DFT results

We ran r2SCAN+rVV10 on Mo3Al2C(110) [P4_132] deposited on lutetium titanate (110) [Fd-3m] and found that its shortest distance across is 1.79 Å and its interface dipole is 1.03 eV.
When R-3m LaSb5O12(10-14) on Fm-3m KI(110) is calculated with r2SCAN+rVV10, the shortest distance across is 2.02 Å.
We ran r2SCAN+rVV10 on titanium nitride (100) [Fm-3m] deposited on barium zirconate (100) [Pm-3m] and found that its shortest distance across is 2.16 Å.
We ran r2SCAN+rVV10 on YPt3(110) [Pm-3m] deposited on scandium oxide (110) [Ia-3] and found that its shortest distance across is 2.08 Å and its interface dipole is 1.81 eV.
When tantalum dioxide (100) [P4_2/mnm] deposited on beryllium telluride (110) [F-43m] is calculated with r2SCAN+rVV10, the shortest distance across is 1.56 Å.
When Pm-3m AuZn(100) on Pbcm PbO(100) is calculated with r2SCAN+rVV10, the shortest distance across is 2.89 Å and the interface dipole is 1.16 eV.
We ran r2SCAN+rVV10 on NdZn(110) [Pm-3m] deposited on lanthanum hafnate (110) [Fd-3m] and found that its shortest distance across is 2.31 Å and its interface dipole is 1.19 eV.
We ran r2SCAN+rVV10 on PdHg(110) [P4/mmm] deposited on copper indium diselenide (110) [I-42d] and found that its shortest distance across is 2.62 Å and its interface dipole is -0.19 eV.